DFT results

When a neutral S-site vacancy in rhombohedral BS (S-rich chemical potentials) is calculated with r2SCAN+rVV10, the E_f (unrelaxed) is 4.73 eV and the ΔM_net is 0.0 μ_B. When a neutral Co-site vacancy in tetragonal MgCoGe in P4/nmm (Co-rich chemical potentials) is calculated with r2SCAN meta-GGA, the E_f (unrelaxed) is 1.04 eV and the ΔM_net is 0.1 μ_B. When a neutral N-site vacancy in triclinic C4H4O2N2 in P-1 (2i site at (0.26, 0.95, 0.67), N-rich conditions) is calculated with r2SCAN+rVV10, the E_f (unrelaxed) is 3.89 eV and the ΔM_net is 1 μ_B. When a neutral Hf vacancy in Hf6Pd7Ga16 in Fm-3m (Hf-rich) is calculated with r2SCAN meta-GGA, the E_f (unrelaxed) is 2.84 eV and the ΔM_net is 0.0 μ_B. When a neutral Pd vacancy in Fe2Pd7 in Fmmm (site 4a at 0 0 0, Pd-rich) is calculated with r2SCAN meta-GGA, the E_f (unrelaxed) is 1.49 eV and the ΔM_net is -0.3 μ_B. When a neutral Ta-site vacancy in orthorhombic TaIr in Pmma (2e site (0.25, 0, 0.05), under Ta-rich conditions) is calculated with r2SCAN meta-GGA, the E_f (unrelaxed) is 3.46 eV and the ΔM_net is 0.0 μ_B. When a neutral Hf-site vacancy in tetragonal HfNi2Si2 in I4/mmm (Hf-rich chemical potentials) is calculated with r2SCAN meta-GGA, the E_f (unrelaxed) is 4.09 eV and the ΔM_net is 0.0 μ_B. When a neutral Y-site vacancy in hexagonal Y5Sn3 in P6_3/mcm (4d (1/3, 2/3, z) with z = 0, Y-rich chemical potentials) is calculated with r2SCAN meta-GGA, the E_f (unrelaxed) is 2.45 eV. When a neutral O-site vacancy in rhombohedral Sr6BiAl(BO3)6 in R-3 (at (0.03, 0.87, 0.16), Wyckoff 18f, μ_O at the O-rich limit) is calculated with r2SCAN meta-GGA, the E_f (unrelaxed) is 5.94 eV and the ΔM_net is 0.0 μ_B. When a neutral Ca-site vacancy in orthorhombic Ca5Ir in Pnma (8d site (0.19, 0.57, 0.86), Ca-rich conditions) is calculated with r2SCAN meta-GGA, the E_f (unrelaxed) is 1.44 eV and the ΔM_net is 0.1 μ_B. When a neutral As vacancy in α-quartz-type GaAsO4 in P3121 (As-rich) is calculated with r2SCAN meta-GGA, the E_f (unrelaxed) is 13.08 eV and the ΔM_net is 1 μ_B. We ran r2SCAN+rVV10 on a neutral O-site vacancy in pentahydroborite (CaB2O(OH)6·2H2O) (2i site at (0.36, 0.91, 0.35), O-rich conditions) and found that its E_f (unrelaxed) is 6.68 eV and its ΔM_net is 0.0 μ_B. When a neutral O-site vacancy in tetragonal SnMoO4 in I4_1md (Wyckoff position 8b (0, 0.19, 0.25), in the O-rich limit) is calculated with r2SCAN meta-GGA, the E_f (unrelaxed) is 4.83 eV and the ΔM_net is 0.0 μ_B. When a neutral Ba-site vacancy in layered perovskite BaLa2In2O7 (Ba-rich chemical potentials) is calculated with r2SCAN meta-GGA, the E_f (unrelaxed) is 10.09 eV and the ΔM_net is 0.0 μ_B. When a neutral Al vacancy in Fe2AlB2 in Cmmm (Al-rich) is calculated with r2SCAN meta-GGA, the E_f (unrelaxed) is 2.97 eV. When a neutral Ga-site vacancy in luzonite-type Ga3AlAs4 (Ga-rich chemical potentials) is calculated with r2SCAN meta-GGA, the E_f (unrelaxed) is 4.18 eV and the ΔM_net is 1.1 μ_B. When a neutral Ag-site vacancy in cubic Cu7Ag in Fm-3m (Ag-rich chemical potentials) is calculated with r2SCAN meta-GGA, the E_f (unrelaxed) is 0.97 eV and the ΔM_net is 0.0 μ_B. We ran r2SCAN meta-GGA on a neutral S-site vacancy in wurtzite-stannite Cu2MgSiS4 (under S-rich growth conditions, 2a site at x = 0, y = 0.36, z = 0.89) and found that its E_f (unrelaxed) is 4.09 eV and its ΔM_net is 0.0 μ_B. When a neutral Pd-site vacancy in orthorhombic YPd2Ga in Pnma (Pd-rich chemical potentials) is calculated with r2SCAN meta-GGA, the E_f (unrelaxed) is 2.06 eV and the ΔM_net is 0.0 μ_B. When a neutral S-site vacancy in 8H-ZnS (Wyckoff position 2b at (1/3, 2/3, 0.84), in the S-rich limit) is calculated with r2SCAN meta-GGA, the E_f (unrelaxed) is 4.60 eV and the ΔM_net is 0.0 μ_B. When a neutral F-site vacancy in monoclinic ZrSnF6 in P2/c (4g position, fractional coordinates 0.31, 0.17, 0.81, F-rich chemical potential) is calculated with r2SCAN+rVV10, the E_f (unrelaxed) is 5.96 eV and the ΔM_net is 1 μ_B. When a neutral In-site vacancy in hexagonal In2TeSe in P-6m2 (2g position, fractional coordinates 0, 0, 0.08, In-rich chemical potential) is calculated with r2SCAN+rVV10, the E_f (unrelaxed) is 3.25 eV. When a neutral Se-site vacancy in tetragonal PbSe2 in I4/mcm (Se-rich chemical potentials) is calculated with r2SCAN+rVV10, the E_f (unrelaxed) is 1.21 eV and the ΔM_net is 0.0 μ_B. We ran r2SCAN meta-GGA on a neutral Al-site vacancy in hexagonal AlB2 in P6/mmm (Al-rich chemical potentials) and found that its E_f (unrelaxed) is -0.41 eV. When a neutral Au-site vacancy in double perovskite Cs2AgAuCl6 in I4/mmm (Au-rich chemical potentials) is calculated with r2SCAN+rVV10, the E_f (unrelaxed) is 3.00 eV. When a neutral F vacancy in Li2RhF6 in P42/mnm (site 8j at 0.3 0.3 0.34, F-rich) is calculated with r2SCAN meta-GGA, the E_f (unrelaxed) is 3.62 eV and the ΔM_net is -1 μ_B. We ran r2SCAN meta-GGA on a neutral P-site vacancy in orthorhombic V2P in Pnma (P-rich chemical potentials) and found that its E_f (unrelaxed) is 3.83 eV and its ΔM_net is 0.1 μ_B. When a neutral Gd-site vacancy in monoclinic GdNbO4 in C2/c (Gd-rich chemical potentials) is calculated with r2SCAN meta-GGA, the E_f (unrelaxed) is 16.76 eV and the ΔM_net is 6 μ_B. We ran r2SCAN meta-GGA on a neutral Co-site vacancy in L21 Co2FeGa (Co-rich chemical potentials) and found that its E_f (unrelaxed) is 1.43 eV and its ΔM_net is 0.2 μ_B. We ran r2SCAN meta-GGA on a neutral Fe vacancy in Fe5Si in P-3m1 (site 2d at 1/3 2/3 0.68, Fe-rich) and found that its E_f (unrelaxed) is 1.57 eV and its ΔM_net is -1.9 μ_B. We ran r2SCAN meta-GGA on a neutral In-site vacancy in orthorhombic In2TiO5 in Pnma (4c site (0.1, 0.25, 0.08), under In-rich conditions) and found that its E_f (unrelaxed) is 10.59 eV and its ΔM_net is 1 μ_B. We ran r2SCAN+rVV10 on a neutral Ba-site vacancy in monoclinic Ba3In2P4 in C2/c (4e site (0, 0.1, 0.25), under Ba-rich conditions) and found that its E_f (unrelaxed) is 5.41 eV and its ΔM_net is 0.0 μ_B.